{"formula": "WO3", "sg": "Pm-3m", "case": "W 4f7/2 core level", "xc": "HSE06", "binding energy from the valence band top [eV]": 32.79}
{"formula": "rhombohedral Co4Fe", "sg": "#166", "case": "(0001) face, d_slab = 12.0 Å", "xc": "r2SCAN", "remark": "doubtful: it includes the strain energy of another functional's geometry", "surface energy [J/m2]": 2.80}
{"formula": "Rb2NpO4", "sg": "I4/mmm", "xc": "r2SCAN+rVV10", "volume [Å³/atom]": 18.3}
{"formula": "monoclinic BiSr2SbO6", "sg": "#12", "xc": "HSE06", "highest zone-centre vibration of the computed cell [cm⁻¹]": 699.0}
{"formula": "cubic europium hexaboride (EuB6)", "sg": "#221", "xc": "rVV10", "bulk modulus [GPa]": 157, "measured": "bulk modulus = 157 GPa (single crystal, 298 K, X-ray compression)"}
{"formula": "orthorhombic IrCo2Cr", "sg": "#38", "xc": "r2SCAN", "net magnetic moment [μB/atom]": 0.23}
{"formula": "monoclinic BiInSr2P", "sg": "#11", "xc": "r2SCAN+rVV10", "absorption of a small sphere in water (400 to 700 nm) [μm²/μm³]": 11, "absorption of a small sphere in water (700 to 1350 nm) [μm²/μm³]": 4.3}
{"formula": "alpha-zinc borate phosphate", "case": "300 K", "xc": "r2SCAN", "frequency below which heat is carried (50%) [cm-1]": 52, "frequency below which heat is carried (90%) [cm-1]": 174}
{"formula": "monoclinic KCaC2O6", "sg": "#15", "xc": "r2SCAN", "nearest neighbours (C–O) [Å]": 1.27, "nearest neighbours (Ca–O) [Å]": 2.34, "nearest neighbours (K–O) [Å]": 2.74}
{"formula": "tetradymite-type Sb2Te2Se", "xc": "r2SCAN+rVV10", "specific heat at 300 K [J/(g K)]": 0.215}
{"formula": "orthorhombic HfRb2S3", "sg": "#63", "xc": "HSE06", "calculated band gap [eV]": 2.83}
{"formula": "monoclinic AuLa2As2O", "sg": "#12", "xc": "r2SCAN + SOC", "remark": "The undoped crystal's own electrons and holes change the coefficient by 10 μV/K or more up to 10¹⁹ per cm³ at 300 K, up to 10²⁰ at 600 K and up to 10²⁰ at 900 K, and the second set's often at heavier doping and lower temperature too. Those values, of which some even have their sign reversed, hang on the gap, and on giving electrons and holes the same relaxation time. r2SCAN usually makes a gap too narrow. HSE06 gives these bands a gap of 0.27 eV", "undoped Seebeck coefficient (best conducting, 300 K) [μV/K]": -200, "undoped Seebeck coefficient (best conducting, 600 K) [μV/K]": -116, "undoped Seebeck coefficient (best conducting, 900 K) [μV/K]": 116, "undoped Seebeck coefficient (second, 300 K) [μV/K]": 182, "undoped Seebeck coefficient (second, 600 K) [μV/K]": 127, "undoped Seebeck coefficient (second, 900 K) [μV/K]": -75}
{"formula": "rhombohedral Na8LiC3N15", "sg": "#160", "xc": "r2SCAN", "bulk modulus [GPa]": 36}
{"formula": "orthorhombic Ti2CaO4", "sg": "#63", "xc": "PBEsol", "formation energy [eV/atom]": -3.07}
{"formula": "hexagonal Zr2GeN", "sg": "#194", "xc": "r2SCAN", "permittivity at 633 nm (ε1)": 0.36, "permittivity at 633 nm (ε2)": 17}
{"formula": "monoclinic AuCuSr2", "sg": "#11", "xc": "r2SCAN", "nearest neighbours (Cu–Au) [Å]": 2.67, "nearest neighbours (Sr–Cu) [Å]": 3.19}
{"formula": "monoclinic AgTeSe3", "sg": "#12", "xc": "r2SCAN+rVV10", "field gradient Vzz (Ag) [×10²¹ V/m²]": 4.45, "field gradient's asymmetry (Ag)": 0.64, "field gradient Vzz (Te) [×10²¹ V/m²]": -64.8, "field gradient's asymmetry (Te)": 0.01}
{"formula": "Ba6N3ClF2", "sg": "P-3m1", "xc": "r2SCAN+rVV10 shifted to the HSE06 gap", "calculated onset above band gap [eV]": 0.26, "onset of direct absorption at 10 per μm [eV]": 2.96, "direct absorption at 589 nm [per μm]": 0.96, "efficiency of an ideal solar cell 0.5 μm thick by direct absorption [%]": 19.7}
{"formula": "BiAlO3", "sg": "I4/mcm", "xc": "r2SCAN", "energy above hull [meV/atom]": 93, "cohesive energy [eV/atom]": 5.10, "density [g/cm³]": 8.81, "formation energy with spin-orbit coupling [eV/atom]": -2.122, "measured": "BiAlO3 (perovskite, R3c): density = 8.201 g/cm³ (from unit-cell volume)"}
{"formula": "cubic Pt7Sc4Ge6", "sg": "#229", "xc": "r2SCAN", "bulk modulus [GPa]": 157}
{"formula": "monoclinic InFe2O4", "sg": "#12", "xc": "r2SCAN+U", "plasma frequency [eV]": 1.99, "rms Fermi velocity [×10⁵ m/s]": 3.79, "resistivity times mean free path [×10⁻¹⁶ Ω m²]": 46.7, "lowest plasma frequency [eV]": 0.28, "highest plasma frequency [eV]": 3.40, "resistivity times mean free path along best axis [×10⁻¹⁶ Ω m²]": 16.1}
{"formula": "trigonal IrRuMoO6", "sg": "#156", "xc": "PET-OMat-S (machine-learned potential)", "elastic constant C44 [GPa]": 151.9, "Poisson's ratio (Hill average)": 0.307, "longitudinal speed of sound in a polycrystal [km/s]": 6.883, "transverse speed of sound in a polycrystal [km/s]": 3.633, "elastic Debye temperature [K]": 562.1}
{"formula": "rhombohedral VLa2CaO6", "sg": "#148", "xc": "r2SCAN+D3(BJ)", "formation energy [eV/atom]": -3.38}
{"formula": "triclinic C10H28Cl2N2O2S2", "sg": "#2", "xc": "r2SCAN+rVV10", "electron density of states mass [m_e]": 3.0, "effective density of conduction states at 300 K [per cm³]": 1.3e+20, "distance to the next conduction band [eV]": 0.44, "hole mass [m_e]": 5.0, "hole density of states mass [m_e]": 6.1, "effective density of valence states at 300 K [per cm³]": 3.8e+20}